{"formula": "β-AlGaO3–β-Al1.25In0.25Ga0.5O3 heterointerface on β-AlGaO3(001)", "xc": "a dielectric-dependent hybrid + spin-orbit coupling", "remark": "this method failed a lab check: barrier for holes", "hole barrier from β-AlGaO3 into β-Al1.25In0.25Ga0.5O3 [eV]": 0.024}
{"formula": "ZnSe/In0.3125Al0.6875As0.5P0.5 on GaAs(110)", "xc": "HSE06 + spin-orbit coupling", "hole barrier from ZnSe into In0.3125Al0.6875As0.5P0.5 [eV]": -0.493, "theoretical band gap E_g of ZnSe [eV]": 2.318, "theoretical band gap E_g of In0.3125Al0.6875As0.5P0.5 [eV]": 1.912}